Calculated properties

ternary skutterudite Ge3Ir2S3 (#148) by r²SCAN => per-atom electron population of the occupied Ge(4s) states 1.5, germanium 4s band centre (filled states only, valence band top at zero) -8.72 eV, per-atom electron population of the occupied Ge(4p) states 2.4, germanium 4p band centre (filled states only, valence band top at zero) -4.25 eV, per-atom electron population of the occupied Ir(5d) states 7.9, iridium 5d band centre (filled states only, valence band top at zero) -3.32 eV